Simulation summary

According to DSH, Li6PO5Cl in F-43m has a calculated band-gap energy of 9.6 eV. At the WC level, Ti2N2O in I4/mmm (constrained to the Hf2N2O lattice) shows a calculated band-gap energy of 0.6 eV. At the HSE06 hybrid DFT level, Sr3Al4O9 in P-1 shows a calculated band-gap energy of 5.6 eV. At the HSE06 hybrid DFT level, CsDyS2 in R-3m (remark: 4f levels left out) shows a calculated band-gap energy of 3.0 eV.